Computed values

CaAcPH2 (Cmcm) | r2SCAN shifted to the HSE06 gap | refractive index extrapolated to infinite wavelength: 2.80 | ε_inf: 7.85 | refractive index at 589 nm: 3.30 | long-wavelength birefringence: 0.107 | birefringence (λ = 589 nm): 0.201 | threshold energy for direct absorption of 1 per micrometer: 1.72 eV
Rb4LuSbCl12 (P4/mmm) | r2SCAN+rVV10 | occupied Sb 5s band center relative to the valence band maximum: -10.99 eV | electron occupation of the 5p subshell per antimony atom: 2.2 | electron occupation of the 3p subshell per chlorine atom: 5.5 | occupied Cl 3p band center relative to the valence band maximum: -1.71 eV
CaNb2O6(010) [Pbcn] covered by TiRu(110) [Pm-3m] | r2SCAN+rVV10 | shortest interatomic distance across the interface: 1.86 Å | potential step due to the interface dipole: 0.483 eV
SrPtP2 (Cmcm) | r2SCAN | 4d-projected local density of states at the Fermi level per eV per strontium atom: 0.20 | 5d-projected local density of states at the Fermi level per eV per platinum atom: 0.053 | 3p-projected local density of states at the Fermi level per eV per phosphorus atom: 0.15
Ca4Ag3 (R-3m) | r2SCAN | interband ε2 at 3 eV: 2.9 | interband ε2 at 5 eV: 2.4
Y2O2Se (I4/mmm) | r2SCAN | average Y Bader charge: 2.15 e | average O Bader charge: -1.42 e | average Se Bader charge: -1.46 e
Y3Pd4In4 (Immm) | r2SCAN | Pd–In nearest-neighbor distance: 2.70 Å | Y–Pd nearest-neighbor distance: 3.04 Å
BaInP (P3m1) | r2SCAN+rVV10 | enthalpy of formation: -0.8 eV atom⁻¹
RhOF (Pmmn), calculated at 300 K | r2SCAN+rVV10 | a-axis phonon thermal conductivity κph: 140 W/mK | lattice contribution to the b-axis thermal conductivity: 47 W/mK | κ_lat (c axis): 6.2 W/mK
(010)-oriented Mg3Au2Zn4 surface (C2/m), film thickness 4.3 Å | r2SCAN | E_surf: 1.0 J m-2
BaGa2Si2Se8 (P422) | r2SCAN+rVV10 | modulus of elasticity in shear: 15 GPa | tensile modulus: 37 GPa
Na2CrH2F8 (C2/m) | r2SCAN+U (remark: without LO-TO splitting) | ω_max(Γ): 3201 cm^-1